Co2Pt8ZnCd [I4/mmm], at 5 GPa | DFT-PBEsol | lowest optical phonon at the zone centre (negative if imaginary): 60.89 cm⁻¹
I$_6$In$_2$LuRb [R3] | DFT-HSE06 | lowest optical phonon at the zone centre (negative if imaginary): 24.90 cm⁻¹
LiGaSeS [I212121], +1.5% biaxial strain in the (001) plane | DFT-HSE06 | lowest optical phonon at the zone centre (negative if imaginary): 92.20 cm⁻¹
AsBaO$_8$PZr [Cm], -2.4% equibiaxial strain in (001) | DFT-r2SCAN | lowest optical phonon at the zone centre (negative if imaginary): -54.97 cm⁻¹ | mean electronic relative permittivity: 3.031 | long-wavelength refractive index (mean over directions): 1.741
AgRbSe [P6$_3$/mmc] | DFT-PBEsol | lowest optical phonon at the zone centre (negative if imaginary): 40.10 cm⁻¹
GaAl3N2P2 [P3m1], +3% biaxial strain in the (0001) plane | DFT-PBEsol | lowest optical phonon at the zone centre (negative if imaginary): 78.62 cm⁻¹
TiIrBi [F-43m] | PET-OMAD-S (machine-learned potential) | lowest optical phonon at the zone centre (negative if imaginary): 160.5 cm⁻¹ | mean lattice thermal conductivity at 300 K: 9.670 W/(m K) | mean lattice thermal conductivity at 300 K with a single isotope of each element: 9.742 W/(m K)
hexagonal diamond Si [P63/mmc], -0.75% biaxial strain in the (0001) plane | PET-OMat-S (machine-learned potential) | lowest optical phonon at the zone centre (negative if imaginary): 109.6 cm⁻¹ | mean lattice thermal conductivity at 300 K: 110.4 W/(m K) | lattice thermal conductivity across the c axis at 300 K: 114.5 W/(m K) | lattice thermal conductivity along the c axis at 300 K: 102.2 W/(m K) | mean lattice thermal conductivity at 300 K with a single isotope of each element: 116.4 W/(m K) [lab value: unstrained Si (Fd-3m): thermal conductivity = 157 W/(m K) (intrinsic, pure), thermal conductivity = 1.57 W/(cm K), or 157 W/(m K) (rounded guide value); unstrained Si (diamond, Fd-3m): thermal conductivity = 1.5 W/(cm K)]
Ca4Cd4SiGe3 [I4mm] | DFT-r2SCAN | lowest optical phonon at the zone centre (negative if imaginary): 74.10 cm⁻¹
MoS$_2$Se$_6$W$_3$ [P3m1], +1.5% equibiaxial strain in (0001) | rVV10 | lowest optical phonon at the zone centre (negative if imaginary): 15.23 cm⁻¹
Pd6InSb [P-6m2] | PET-OMat-S (machine-learned potential) | lowest optical phonon at the zone centre (negative if imaginary): 40.51 cm⁻¹
O$_5$SeTi$_6$ [P$\bar{6}$2m], +1% equibiaxial strain in (10$\bar{1}$0) | DFT-r2SCAN | lowest optical phonon at the zone centre (negative if imaginary): 164.7 cm⁻¹
InO$_3$Sb [R3m], under an applied pressure of 3 GPa | DFT-PBEsol | lowest optical phonon at the zone centre (negative if imaginary): 124.4 cm⁻¹ | mean electronic relative permittivity: 4.616 | long-wavelength refractive index (mean over directions): 2.148 | birefringence (extraordinary less ordinary index): -0.089
chalcopyrite GeMgP$_2$, +2.4% [001] uniaxial strain, lateral dimensions fixed | DFT-r2SCAN | lowest optical phonon at the zone centre (negative if imaginary): 117.2 cm⁻¹ | mean electronic relative permittivity: 8.486 | long-wavelength refractive index (mean over directions): 2.913
TiMo5IrAg [Pmm2] | PET-MAD-S 1.6 (machine-learned potential) | lowest optical phonon at the zone centre (negative if imaginary): 83.91 cm⁻¹
AsFNa$_2$Sr [P4/mmm] | DFT (LDA) | lowest optical phonon at the zone centre (negative if imaginary): 59.64 cm⁻¹